formula & space group & functional & result \\
\hline
BeCd₃S₄ & I4̄2m, No. 121 & MACE-MPA-0 (machine-learned potential) & volume of the unit cell 359.9 Å³; number of formula units Z 2 \\
CoNi4 & I4/m & MACE-MPA-0 (machine-learned potential) & volume of the unit cell 109.6 Å³; number of formula units Z 2 \\
Ba₂Cu₄GaZn₃ & P4̄m2, No. 115 & DFT-PBEsol & volume of the unit cell 196.2 Å³; number of atoms in the cell 10 \\
Co₂Fe₃Y & P6/mmm, No. 191 & DFT (r2SCAN) & volume of the unit cell (Z = 1) 86.76 Å³ \\
CsLiSe & P6̄m2, No. 187 & DFT (r2SCAN) & volume of the unit cell 92.91 Å³; number of atoms in the cell 3; volume per atom 30.97 Å³ \\
BiLiS₂ & Fd3̄m, No. 227 & HSEsol & volume of the unit cell (64 atoms) 1332 Å³ \\
Al₈Co₅Pt & P2/m, No. 10 & DFT-PBEsol & volume of the unit cell (Z = 1) 182.6 Å³ \\
BiSb₂ScTe₆ & R3m, No. 160 & rVV10 & volume of the unit cell (hexagonal axes, 30 atoms) 1014 Å³ \\